First-principles data

| Compound | Space group | Case | Theory | Remark | Result |
|---|---|---|---|---|---|
| Ca2MgRh2Sn3 | Cm | - | HSE | - | computed band gap 0.00 eV |
| RbHg2InCl8 | P-1 | - | r²SCAN+rVV10 | - | mean Bader basin volume (Rb) 29.2 Å³; mean Bader basin volume (Hg) 23.9 Å³; mean Bader basin volume (In) 13.7 Å³; mean Bader basin volume (Cl) 30.7 Å³ |
| BaCoCl4 | I41/amd | - | r²SCAN+U+rVV10 | - | volume 31.4 Å³/atom |
| AgCu2SiS4 | I-42m | - | HSE | - | computed gap of one spin 3.20 eV |
| GeTe (11-20) (R3m)/Si3N4 (11-20) (P63/m) interface | - | - | r²SCAN+rVV10 | - | work of separation 1.69 J/m²; shortest distance across 1.94 Å; interface dipole -2.31 eV |
| Ti4V2C3N3 | P3m1 | neutral C-on-N antisite defect (C_N) (site 3 of 3), relative to the pure elements, supercell of 48 atoms | r²SCAN | - | defect formation energy 1.40 eV |
| GaN | - | Li–Li defect pair (Li_Ga–Li_Ga) | HSE | the host may rearrange around Li_Ga–Li_Ga(0) | net spin moment (charge 0) 0 μB |
| Cs2HgCl4 | Pnma | - | r²SCAN+rVV10 | - | mean Bader basin volume (Cs) 38.7 Å³; mean Bader basin volume (Hg) 24.4 Å³; mean Bader basin volume (Cl) 34.7 Å³ |
| Al2Te3 | Cc | - | r²SCAN+rVV10 and r²SCAN | signs depend on the cell's orientation | piezoelectric stress coefficient (e11) -0.15 C/m²; piezoelectric stress coefficient (e12) 0.08 C/m²; piezoelectric stress coefficient (e13) 0.00 C/m²; piezoelectric stress coefficient (e15) -0.07 C/m²; piezoelectric stress coefficient (e24) 0.03 C/m²; piezoelectric stress coefficient (e26) 0.05 C/m² |
| Sr5Ca4 | I4/mmm | - | r²SCAN | - | resistivity times mean free path along worst axis 25.3 ×10⁻¹⁶ Ω m²; spin polarisation of current 0.0 % |
| ordered AuIn0.5Ga0.5(100) slab | P21/m | Ga termination above In | r²SCAN | - | outer atoms move out from slab middle (Ga) -0.45 Å |
| Rb2SmAcTe4 | P2/m | - | r²SCAN+rVV10 | - | hole mass (at 2° from a) 0.49 m_e; hole mass (along b) 0.55 m_e; hole mass (at 2° from the normal to the ab plane) 2.4 m_e |